Calculated properties

We ran r²SCAN on tetragonal FeTiSb (P4_2/mmc) and found that its conventional cell volume (Z = 4) is 214.4 Å³.